1. ordered AgIn0.5Al0.5Se2 [I-4], Si_Al defect, in the growth environment that most promotes this defect: r2SCAN+rVV10 with HSE06 band edges formation energy with Fermi level at valence band top (charge +1) -0.33 eV, formation energy with Fermi level at valence band top (charge 0) 1.25 eV, formation energy with Fermi level at valence band top (charge -1) 3.47 eV
2. Al1 Cu1 Se4 Zn2 [I-42m], Al_Zn defect, in the growth environment that most promotes this defect: r2SCAN with HSE06 band edges formation energy with Fermi level at valence band top (charge +1) -0.66 eV, formation energy with Fermi level at valence band top (charge 0) 1.56 eV, formation energy with Fermi level at valence band top (charge -1) 4.36 eV
3. ordered Ga0.25Al0.75N [Pmn2_1], Ho_Ga defect, in the growth environment that most promotes this defect: r2SCAN with HSE06 band edges formation energy with Fermi level at valence band top (charge +1) 1.43 eV, formation energy with Fermi level at valence band top (charge 0) 1.75 eV, formation energy with Fermi level at valence band top (charge -1) 7.52 eV
4. O6 Sc1 Y3 [R-3], Cl_O defect, at (0.03, 0.21, 0.4), Wyckoff 18f, defect E_form minimized over allowed chemical potentials: r2SCAN with HSE06 band edges formation energy with Fermi level at valence band top (charge +1) -3.27 eV, formation energy with Fermi level at valence band top (charge 0) 1.75 eV, formation energy with Fermi level at valence band top (charge -1) 7.70 eV
5. Ge1 S3 Si1 [P2_1/c], Ga_Ge defect, in the growth environment that most promotes this defect: r2SCAN+rVV10 with HSE06 band edges formation energy with Fermi level at valence band top (charge +1) 0.17 eV, formation energy with Fermi level at valence band top (charge 0) 1.28 eV, formation energy with Fermi level at valence band top (charge -1) 2.67 eV
6. ordered In1.5Al0.5O3 [R-3], In_Al defect, Wyckoff position 3b at (0, 0, 0.5), most favourable chemical potential limit for the defect: r2SCAN with HSE06 band edges formation energy with Fermi level at valence band top (charge 0) 0.44 eV
7. TiSn7O16 [Immm], Al on Sn's site, site 4i at 0 0 0.25, in the growth that favours it most: r2SCAN with HSE06 band edges formation energy with Fermi level at valence band top (charge +1) 2.05 eV, formation energy with Fermi level at valence band top (charge 0) 2.09 eV, formation energy with Fermi level at valence band top (charge -1) 2.87 eV
8. triclinic Ag2Mo2O7, V_Mo defect, Wyckoff position 2i (0.33, 0.32, 0.75), chemical potentials set by the decomposition products: r2SCAN with HSE06 band edges (remark: further charges may be stable) formation energy with Fermi level at valence band top (charge -1) 5.43 eV, formation energy with Fermi level at valence band top (charge -2) 6.79 eV, formation energy with Fermi level at valence band top (charge -3) 9.43 eV, formation energy with Fermi level at valence band top (charge -4) 12.09 eV, formation energy with Fermi level at valence band top (charge -5) 13.86 eV